First-principles data

| Crystal | Symmetry | Case | Functional | Result |
|---|---|---|---|---|
| barium metatantalate | P-31m, no. 162 | La_Ba center | r2SCAN with HSE06 band edges | unpaired electrons (charge +1) 0.00; unpaired electrons (charge 0) 1; unpaired electrons (charge -1) 0.00 |
| CdCu2SiTe2Se2 | Fmm2, no. 42 | P_Si center | r2SCAN+rVV10 with HSE06 band edges | unpaired electrons (charge +1) 0.00; unpaired electrons (charge 0) 1; unpaired electrons (charge -1) 0.00 |
| magnesium metagermanate ilmenite | - | Fe_Mg center | r2SCAN with HSE06 band edges | unpaired electrons (charge +3) 3; unpaired electrons (charge +2) 4; unpaired electrons (charge +1) 5; unpaired electrons (charge 0) 4 |
| antifluorite sodium monosulfide | - | P_S center | r2SCAN with HSE06 band edges | unpaired electrons (charge +2) 1; unpaired electrons (charge +1) 2; unpaired electrons (charge 0) 1; unpaired electrons (charge -1) 0.00 |